We ran r2SCAN with HSE06 band edges on Zn vacancy in ZnIn2SnP4 (space group I-42m) (remark: further charges may be stable) and found that its emission width at 300 K (electron capture at charge +2) is 0.29 eV.
When an Al substitutional on Ti (Al$_\text{Ti}$) in Ba2 F2 O9 Ti4 (space group C2/m) (Wyckoff site 4i, x = 0.17, y = 0, z = 0.23) is calculated with r2SCAN with HSE06 band edges (remark: further charges may be stable), the emission width at 300 K (electron capture at charge 0) is 0.71 eV.
We ran HSE06 hybrid DFT on a Mg substitutional on Ga (Mg$_\text{Ga}$) in Ga3 N4 Sc1 (space group Cm) (Wyckoff position 2a (0.24, 0, 0.9)) and found that its emission width at 300 K (electron capture at charge 0) is 0.51 eV.
We ran r2SCAN with HSE06 band edges on a Si-site vacancy (V$_\text{Si}$) in HP3-silicon(IV) sulfide (remark: further charges may be stable) and found that its emission width at 300 K (hole capture at charge -1) is 0.65 eV.
When N on O's site in Li5TaO5 (space group C2/m) (site 2d at 0 0.5 0.5) is calculated with r2SCAN with HSE06 band edges, the emission width at 300 K (electron capture at charge 0) is 0.76 eV.
When a Sb substitutional on Se (Sb$_\text{Se}$) in Ag1 Ga1 P2 Se6 (space group P$\bar{3}$1c) is calculated with r2SCAN+rVV10 with HSE06 band edges, the emission width at 300 K (hole capture at charge -1) is 0.37 eV.
When F on O's site in CaAl2O(BO3)2 (space group R-3c) (site 6a at 0 0 0.25) is calculated with r2SCAN with HSE06 band edges, the emission width at 300 K (hole capture at charge -1) is 0.88 eV.
We ran r2SCAN with HSE06 band edges on a C substitutional on N (C$_\text{N}$) in Li8 N2 Se1 (space group I4$_{1}$md) and found that its emission width at 300 K (hole capture at charge -1) is 0.51 eV.
We ran r2SCAN+rVV10 with HSE06 band edges on a K substitutional on Ba (K$_\text{Ba}$) in B2 Ba1 Se4 (space group Cc) (remark: further charges may be stable) and found that its emission width at 300 K (electron capture at charge 0) is 0.44 eV.
When Al on Hf's site in SrHfSi3O9 (space group P-6c2) is calculated with r2SCAN with HSE06 band edges (remark: further charges may be stable), the emission width at 300 K (electron capture at charge 0) is 0.84 eV.
We ran r2SCAN with HSE06 band edges on antisite Ge on the As sublattice (Ge$_\text{As}$) in magnesium germanium diarsenide (space group I$\bar{4}$2d) and found that its emission width at 300 K (electron capture at charge 0) is 0.27 eV.
We ran r2SCAN with HSE06 band edges on a C substitutional on O (C$_\text{O}$) in wurtzite zinc monoxide and found that its emission width at 300 K (hole capture at charge 0) is 0.42 eV.
When antisite Ca on the In sublattice (Ca$_\text{In}$) in Ca1 F5 In1 (space group C2/c) is calculated with r2SCAN with HSE06 band edges (remark: further charges may be stable), the emission width at 300 K (electron capture at charge 0) is 0.84 eV.
We ran r2SCAN with HSE06 band edges on a C substitutional on N (C$_\text{N}$) in In1 Mg2 N4 P1 (space group Pmn2$_{1}$) (Wyckoff position 2a (0, 0.39, 0.08)) and found that its emission width at 300 K (hole capture at charge -1) is 0.52 eV.
When interstitial H in monoclinic AlNbO4 (space group C2/m) is calculated with r2SCAN with HSE06 band edges, the emission width at 300 K (hole capture at charge 0) is 0.69 eV.
When Ba vacancy in Ba5Pt2O9 (space group P321) (site 1a at 0 0 0) is calculated with r2SCAN with HSE06 band edges (remark: further charges may be stable), the emission width at 300 K (electron capture at charge -1) is 0.50 eV.
We ran r2SCAN with HSE06 band edges on a F-site vacancy (V$_\text{F}$) in yttrium oxide fluoride (space group P2$_{1}$/c) (remark: further charges may be stable) and found that its emission width at 300 K (hole capture at charge 0) is 0.69 eV.
When Cl on O's site in Na2PdP2O7 (space group C2/c) (site 8f at 0.19 0.48 0.39) is calculated with r2SCAN with HSE06 band edges (remark: further charges may be stable), the emission width at 300 K (hole capture at charge 0) is 0.67 eV.
We ran r2SCAN with HSE06 band edges on an O-site vacancy (V$_\text{O}$) in CaFe2O4-type BaLa$_{2}$O$_{4}$ (direct coordinates 0.49 0.25 0.28, Wyckoff symbol 4c) (remark: further charges may be stable) and found that its emission width at 300 K (hole capture at charge +1) is 0.50 eV.
When B on Si's site in SiSe2 (space group P21/c) (site 4e at 0.36 0.2 0.36) is calculated with r2SCAN+rVV10 with HSE06 band edges, the emission width at 300 K (electron capture at charge 0) is 0.40 eV.
We ran r2SCAN+rVV10 with HSE06 band edges on an I-site vacancy (V$_\text{I}$) in I5 Rb3 Tl2 (space group C2/m) (direct coordinates 0 0 0.5, Wyckoff symbol 2c) and found that its emission width at 300 K (hole capture at charge 0) is 0.42 eV.
When an O-site vacancy (V$_\text{O}$) in Ca2 O10 Si2 Ti1 Zr1 (space group P$\bar{1}$) (Wyckoff site 2i, x = 0.27, y = 0.39, z = 0.11) is calculated with r2SCAN with HSE06 band edges (remark: further charges may be stable), the emission width at 300 K (hole capture at charge +1) is 0.75 eV.
When a Fe substitutional on Ge (Fe$_\text{Ge}$) in zinc blende GeSi is calculated with r2SCAN with HSE06 band edges (remark: further charges may be stable), the emission width at 300 K (electron capture at charge 0) is 0.25 eV.
We ran r2SCAN+rVV10 with HSE06 band edges on a F substitutional on Te (F$_\text{Te}$) in indium(II) telluride (space group R$\bar{3}$m) and found that its emission width at 300 K (electron capture at charge +1) is 0.27 eV.
When a K-site vacancy (v$_\text{K}$) in K3 O3 S1 V1 (space group P2$_{1}$/m) (Wyck. 2e, frac. coords [0.72, 0.25, 0.22]) is calculated with r2SCAN with HSE06 band edges (remark: further charges may be stable), the emission width at 300 K (electron capture at charge 0) is 0.53 eV.
We ran r2SCAN with HSE06 band edges on Be on B's site in HoAl3(BO3)4 (space group R32) (site 9e at 0.44 0 0.5) (remark: further charges may be stable) and found that its emission width at 300 K (electron capture at charge 0) is 0.85 eV.
When an O-site vacancy (V$_\text{O}$) in C$_{7}$H$_{10}$Al$_{3}$FNO$_{12}$P$_{3}$ (space group P$\bar{1}$) (Wyckoff site 2i, x = 0.35, y = 1.0, z = 0.81) is calculated with r2SCAN+rVV10 with HSE06 band edges, the emission width at 300 K (hole capture at charge 0) is 0.89 eV.
When a Mn substitutional on Ca (Mn$_\text{Ca}$) in As1 Ca8 I4 P3 (space group R$\bar{3}$m) (Wyckoff position 18h (0.16, 0.84, 0.6)) is calculated with r2SCAN+rVV10 with HSE06 band edges, the emission width at 300 K (electron capture at charge +1) is 0.34 eV.
We ran r2SCAN+rVV10 with HSE06 band edges on a Se-site vacancy (V$_\text{Se}$) in Bi2 Ge2 Se5 (space group P$\bar{3}$m1) (crystallographic site 2d, x/a = 1/3, y/b = 2/3, z/c = 0.41) (remark: further charges may be stable; By its imaginary polar vibration the perfect crystal would distort at 0 K, and these numbers are for the undistorted form) and found that its emission width at 300 K (hole capture at charge +1) is 0.25 eV.
When a La substitutional on Sr (La$_\text{Sr}$) in O8 Sr6 Ti1 (space group Fm$\bar{3}$m) is calculated with r2SCAN with HSE06 band edges (remark: further charges may be stable; Its formation energy is below zero at every Fermi level, so either the crystal takes up this defect in bulk, or a competing phase that would limit it isn't listed), the emission width at 300 K (hole capture at charge 0) is 0.66 eV.
We ran r2SCAN with HSE06 band edges on a Li substitutional on Cd (Li$_\text{Cd}$) in Ca9 Cd1 O10 (space group C2/m) (remark: further charges may be stable) and found that its emission width at 300 K (electron capture at charge 0) is 0.58 eV.
We ran r2SCAN+rVV10 with HSE06 band edges on a P substitutional on S (P$_\text{S}$) in Na1 Rb1 S1 (space group P4/nmm) and found that its emission width at 300 K (hole capture at charge -1) is 0.42 eV.